We ran HSE on the Sr-Rh-In-Sn compound Sr3RhIn3Sn2 (space group P-62m) and found that its density of states within about 0.2 eV of the Fermi level is 0.576 states/eV per atom.
When RhAl5 (space group P-62m) is calculated with r²SCAN, the density of states within about 0.2 eV of the Fermi level is 0.531 states/eV per atom, the Drude plasma energy (mean over directions) is 5.677 eV, the Drude plasma energy (in the basal plane) is 5.891 eV, the resistivity times mean free path, ρλ (mean over directions) is 9.542 10⁻¹⁶ Ω m², the resistivity times mean free path, ρλ (in the basal plane) is 8.612 10⁻¹⁶ Ω m² and the resistivity times mean free path, ρλ (along c) is 12.17 10⁻¹⁶ Ω m².
We ran MS-B86bl on a (10-11) surface slab of Pd-Ag compound Pd7Ag2 (~11 Å thick ({311} of the parent cubic lattice)) and found that its density of states within about 0.2 eV of the Fermi level is 1.393 states/eV per atom.
We ran BLYP+U on the Eu-Ca-Sn compound EuCa2Sn4 (space group Immm) and found that its density of states within about 0.2 eV of the Fermi level is 0.460 states/eV per atom, its spin polarisation near the Fermi level is 5.73 % and its largest spin moment on one atom is 6.764 μB.
When the Hf-Pd-Ag compound Hf2PdAg (space group P4/mmm) is calculated with r²SCAN (remark: doubtful), the density of states within about 0.2 eV of the Fermi level is 0.974 states/eV per atom and the mean Fermi velocity is 3.728 10⁵ m/s.
We ran vdW-DF3-opt2 on TiV2W (space group Immm) (-1% biaxial strain in the (100) plane) and found that its density of states within about 0.2 eV of the Fermi level is 1.384 states/eV per atom and its mean Fermi velocity is 3.092 10⁵ m/s.
When Zr2TiNbN4 (zirconium titanium niobium nitride) (space group I4/mmm) is calculated with HSE, the density of states within about 0.2 eV of the Fermi level is 0.359 states/eV per atom.
When the (0001) surface of CrRh2 (space group P63/mmc) (19.1 Å film) is calculated with GGA-PBEsol, the density of states within about 0.2 eV of the Fermi level is 0.785 states/eV per atom.
We ran HSE on Ti2SiC (space group P4/mmm) (under uniaxial strain of -1% in the [100] direction) and found that its density of states within about 0.2 eV of the Fermi level is 0.104 states/eV per atom, its energy relative to the unstrained cell is 1.191 meV/atom and its uniaxial stress, positive in tension is -2.894 GPa.
We ran SG4 on NbCu2 (space group I4/mmm) and found that its density of states within about 0.2 eV of the Fermi level is 0.702 states/eV per atom, its mean Fermi velocity is 5.706 10⁵ m/s, its shear modulus (Hill average) is 60.95 GPa, its Young's modulus (Hill average) is 163.6 GPa, its elastic constant C11 is 241.3 GPa and its elastic constant C12 is 131.6 GPa.
When the Pt-In-Ga compound PtInGa (space group P4/nmm) is calculated with GGA-PBEsol, the density of states within about 0.2 eV of the Fermi level is 0.402 states/eV per atom.
We ran PBEsol+D3(BJ) on NaGaBi (space group C2/m) and found that its density of states within about 0.2 eV of the Fermi level is 0.112 states/eV per atom.
We ran DFT-LDA on the Mn-Al-Ga compound MnAl6Ga2 (space group P-62m) and found that its density of states within about 0.2 eV of the Fermi level is 0.348 states/eV per atom.
We ran r²SCAN+rVV10 on Ca3IrAl3Si2 (space group P-62m) (remark: doubtful) and found that its density of states within about 0.2 eV of the Fermi level is 0.656 states/eV per atom.
We ran SOGGA on the Ni-Al compound NiAl2 (space group Fm-3m) and found that its density of states within about 0.2 eV of the Fermi level is 0.432 states/eV per atom and its mean Fermi velocity is 8.933 10⁵ m/s.
We ran rev-vdW-DF2 on the (101) facet of Ru-Rh-Ga compound RuRh2Ga3 (space group P4/mmm) (8.5 Å thick film) and found that its density of states within about 0.2 eV of the Fermi level is 0.522 states/eV per atom.
When the Nb-Mn-Ni-Al compound NbMnNiAl (space group F-43m) is calculated with r²SCAN, the density of states within about 0.2 eV of the Fermi level is 0.766 states/eV per atom, the mean Fermi velocity is 2.863 10⁵ m/s, the shear modulus (Hill average) is 80.54 GPa, the Young's modulus (Hill average) is 213.4 GPa, the elastic constant C11 is 264.1 GPa and the elastic constant C12 is 172.2 GPa.
We ran revTPSS on Mo2P3 (molybdenum phosphide) (space group P-6m2) and found that its density of states within about 0.2 eV of the Fermi level is 0.244 states/eV per atom.
We ran vdW-DF3-opt2 on Pt3PdSi2 (platinum palladium silicide) (space group Cm) and found that its density of states within about 0.2 eV of the Fermi level is 0.477 states/eV per atom.
When Sc2Te (scandium telluride) (space group I4/mmm) (+1.5% (001) biaxial strain) is calculated with HSE, the density of states within about 0.2 eV of the Fermi level is 0.804 states/eV per atom, the energy relative to the unstrained cell is 4.525 meV/atom and the mean in-plane stress, positive in tension is 1.997 GPa.
When HfGeS2 (space group R-3m) (cell parameters taken from HfSnS2) is calculated with SOGGA, the density of states within about 0.2 eV of the Fermi level is 0.420 states/eV per atom and the mean Fermi velocity is 6.857 10⁵ m/s.
When the La-Cu-Ga-Al compound LaCuGa2Al (space group Imm2) (cell parameters taken from LaPtGa2Al) is calculated with BEEF-vdW, the density of states within about 0.2 eV of the Fermi level is 0.323 states/eV per atom.
When Cu8Ge (copper germanide) (space group I4/mmm) is calculated with vdW-DF3-opt1, the density of states within about 0.2 eV of the Fermi level is 0.288 states/eV per atom.
We ran MN15-L on HgSn4SeTe4 (space group I4mm) and found that its density of states within about 0.2 eV of the Fermi level is 0.281 states/eV per atom.